Computed values

crystal  symmetry  system  theory  remark  result
monoclinic HfO2  P21/c  Sc on Hf's site next to Zr on Hf's site  hybrid DFT (HSE06)  -  spin magnetic moment in the +1 charge state 2 μ_B; spin magnetic moment in the 0 charge state 1 μ_B; spin magnetic moment in the -1 charge state 0 μ_B
monoclinic ZrO2  P21/c  Si on Zr's site next to interstitial H  hybrid DFT (HSE06)  a level of Si_Zr–H_i may be missing  spin magnetic moment in the +1 charge state 0 μ_B; spin magnetic moment in the -1 charge state 0 μ_B
ordered Hf0.5Zr0.5O2  Pc, no. 7  pair made of a substitutional Sc impurity at the Hf site and a substitutional La impurity at the Zr site, atomically ordered alloy  hybrid DFT (HSE06)  the host may rearrange around La_Zr–Sc_Hf(+1)  spin magnetic moment in the +1 charge state 1 μ_B
c-In2O3  -  pair made of a substitutional Zr impurity at the In site and a substitutional Ge impurity at the In site  hybrid DFT (HSE06)  -  spin magnetic moment in the +2 charge state 0 μ_B
3C-SiC  F-43m  P on Si's site next to a vacancy of Si  hybrid DFT (HSE06)  P_Si–v_Si can rearrange into a lower defect; another spin is within 0.1 eV  spin magnetic moment in the 0 charge state 3 μ_B